Simulation summary

Ba$_3$GeO [Pm$\bar{3}$m] by r2SCAN+rVV10 -> mass density 5.45 g/cm3, energy relative to the most stable decomposition products 35 meV/atom, atomisation energy per atom 4.25 eV/atom, DOS at the Fermi level 0.02 per eV per atom
PbFeO2F [Imma] by r²SCAN -> computed smallest direct band-gap energy E$_g$,dir 1.28 eV